Calculated properties

DFT (r2SCAN) gives NiCu (P-6m2) a volume of the conventional unit cell of 21.82 Å³ and a number of atoms in the cell of 2.
DFT (r2SCAN) predicts that Cs2Ga2Sb2O7 (P-3m1) has a cell volume (13 atoms) of 266.4 Å³.
r²SCAN+rVV10 gives N6SO2 (C2/c) a volume of the unit cell (Z = 16) of 2030 Å³.
MEAM (force field) predicts that Co2Cu (P-3m1) has a volume of the unit cell (3 atoms) of 34.17 Å³.
DFT (r2SCAN) predicts that Hg3Cd3SSe5 (P3m1) has a unit cell volume (12 atoms) of 344.7 Å³.
DFT (r2SCAN) predicts that ScMg8 (I4/mmm) has a unit cell volume of 407.0 Å³ and a number of formula units Z of 2.
BEEF-vdW predicts that InSn5 (Cmmm) has a unit cell volume (12 atoms) of 345.7 Å³.
DFT-PBEsol gives magnesium polonide (F-43m) a cell volume V (Z = 4) of 291.9 Å³ and a volume per atom of 36.49 Å³.
DFT (r2SCAN) gives Mn2ZnP2 (P42/nmc) a unit cell volume of 179.5 Å³ and a number of formula units Z of 2.
r²SCAN+rVV10 gives Cu3SbSe4 (I-42m) a unit-cell volume (Z = 2) of 356.8 Å³.
DFT (r2SCAN) gives magnesite (MgCO3) (R-3c) a unit cell volume (hexagonal axes) of 276.9 Å³, a number of formula units Z of 6 and a volume per atom of 9.231 Å³.
DFT (LDA) predicts that strontium oxide (P63/mmc) has a cell volume V of 64.35 Å³, a number of formula units Z of 2 and a volume per atom of 16.09 Å³.
DFT (r2SCAN) predicts that Y2TeO6 (P42/mnm) has a volume of the unit cell of 245.3 Å³ and a number of atoms in the cell of 18.
BEEF-vdW predicts that ZrNbIr10 (C2/m) has a unit cell volume of 366.8 Å³ and a number of atoms in the cell of 24.
DFT (r2SCAN) predicts that Dy7Ir2Te2 (Imm2) has a conventional cell volume of 584.8 Å³ and a number of atoms in the cell of 22.
DFT (r2SCAN) gives HfTi2Ni9 (P63/mmc) a unit-cell volume of 283.0 Å³ and a number of atoms in the cell of 24.